First-principles data

1. Tb2InGe2 (P4/mbm): r2SCAN with the coupling to phonons electronic specific heat coefficient γ calculated with r2SCAN 7.91 mJ/(mol K²)